First-principles data

According to r²SCAN+rVV10, triclinic C$_{18}$H$_{15}$ISn (space group P$\bar{1}$) has a zz component of the Sn electric-field-gradient tensor in its principal axis system of 31.9 ×10²¹ V/m², a tin electric field gradient (EFG) asymmetry parameter of 0.07, a zz component of the I electric-field-gradient tensor in its principal axis system of 59.1 ×10²¹ V/m², an iodine electric field gradient (EFG) asymmetry parameter of 0.02, an abs(C$_{Q}$) for I of 983 MHz and an I NQR frequency ν$_{NQR}$ (highest line) of 295 MHz.
At the r²SCAN+rVV10 level, trigonal InTi$_{3}$Se$_{6}$ (space group P$\bar{3}$m1) shows a zz component of the In electric-field-gradient tensor in its principal axis system of 8.18 ×10²¹ V/m², an indium electric field gradient (EFG) asymmetry parameter of 0.00, an abs(C$_{Q}$) for In of 153 MHz and an In NQR frequency ν$_{NQR}$ (highest line) of 25.5 MHz.
According to r²SCAN+rVV10, monoclinic Na$_{2}$CeSnSe$_{4}$ (space group P2/m) has a zz component of the Sn electric-field-gradient tensor in its principal axis system of 0.94 ×10²¹ V/m² and a tin electric field gradient (EFG) asymmetry parameter of 0.97.
At the r²SCAN+rVV10 level, monoclinic Y$_{6}$PTe$_{5}$ (space group C2/m) shows a zz component of the P electric-field-gradient tensor in its principal axis system of 0.30 ×10²¹ V/m² and a phosphorus electric field gradient (EFG) asymmetry parameter of 0.25.
At the r²SCAN+rVV10 level, triclinic C$_{13}$H$_{18}$ClNO (space group P$\bar{1}$) shows a zz component of the O electric-field-gradient tensor in its principal axis system of -14.3 ×10²¹ V/m², an oxygen electric field gradient (EFG) asymmetry parameter of 0.19, an abs(C$_{Q}$) for O of 8.87 MHz, an O NQR frequency ν$_{NQR}$ (highest line) of 2.64 MHz, a zz component of the N electric-field-gradient tensor in its principal axis system of -13.4 ×10²¹ V/m² and a nitrogen electric field gradient (EFG) asymmetry parameter of 0.68.
At the r2SCAN meta-GGA level, CdTcF6 (space group R-3) shows a zz component of the F electric-field-gradient tensor in its principal axis system of 12.4 ×10²¹ V/m² and a fluorine electric field gradient (EFG) asymmetry parameter of 0.24.
At the r²SCAN+rVV10 level, hexagonal TlAs$_{4}$O$_{6}$I (space group P6/mmm) shows a zz component of the Tl electric-field-gradient tensor in its principal axis system of 4.08 ×10²¹ V/m², a thallium electric field gradient (EFG) asymmetry parameter of 0.00, a zz component of the As electric-field-gradient tensor in its principal axis system of -24.1 ×10²¹ V/m², an arsenic electric field gradient (EFG) asymmetry parameter of 0.00, an abs(C$_{Q}$) for As of 181 MHz and an As NQR frequency ν$_{NQR}$ (highest line) of 90.6 MHz.
At the r2SCAN meta-GGA level, tetragonal Ca$_{2}$Cu$_{4}$AuAs$_{3}$ (space group P$\bar{4}$m2) shows a zz component of the Ca electric-field-gradient tensor in its principal axis system of 0.85 ×10²¹ V/m², a calcium electric field gradient (EFG) asymmetry parameter of 0.87, an abs(C$_{Q}$) for Ca of 0.835 MHz and a Ca NQR frequency ν$_{NQR}$ (highest line) of 0.164 MHz.
According to r²SCAN+rVV10, monoclinic Ba$_{3}$OSe$_{2}$ (space group C2/c) has a zz component of the O electric-field-gradient tensor in its principal axis system of -1.03 ×10²¹ V/m², an oxygen electric field gradient (EFG) asymmetry parameter of 0.76, an abs(C$_{Q}$) for O of 0.637 MHz and an O NQR frequency ν$_{NQR}$ (highest line) of 0.175 MHz.
At the r2SCAN meta-GGA level, trigonal Ti$_{3}$NbC$_{2}$P$_{2}$ (space group P3m1) shows a zz component of the Nb electric-field-gradient tensor in its principal axis system of -1.98 ×10²¹ V/m², a niobium electric field gradient (EFG) asymmetry parameter of 0.00, an abs(C$_{Q}$) for Nb of 15.3 MHz and a Nb NQR frequency ν$_{NQR}$ (highest line) of 2.55 MHz.
According to r2SCAN meta-GGA, cubic Sr$_{2}$Ca$_{6}$IrAg (space group Fm$\bar{3}$m) has a zz component of the Ag electric-field-gradient tensor in its principal axis system of 0.00 ×10²¹ V/m².
At the r²SCAN+rVV10 level, triclinic C$_{11}$H$_{16}$Cl$_{2}$N$_{2}$O$_{2}$Zn (space group P$\bar{1}$) shows a zz component of the Zn electric-field-gradient tensor in its principal axis system of -3.46 ×10²¹ V/m², a zinc electric field gradient (EFG) asymmetry parameter of 0.50, an abs(C$_{Q}$) for Zn of 10.2 MHz and a Zn NQR frequency ν$_{NQR}$ (highest line) of 2.93 MHz.